Simulation summary

crystal  symmetry  case  functional  result
rhombohedral NiCu4Al2  R-3m  +2.4% uniaxial strain along [11-20], other dimensions held  PBEsol+DMFT  electronic specific heat coefficient Cel/T 5.642 mJ/(mol K²)
monoclinic Sr3Cu2Sb4  C2/m  -  r²SCAN+rVV10  ΔE_hull 85 meV per atom; cohesive energy 3.55 eV per atom; D(EF) 0.011 per eV per atom; bare Sommerfeld coefficient 0.27 mJ/(mol K²); density 5.70 g/cc; formation enthalpy with spin-orbit coupling -0.741 eV per atom